DFT results

1. In3Ga2BSb6 in P3m1: PET-OMat-S (machine-learned potential) cell volume V 374.7 Å³, number of atoms in the cell 12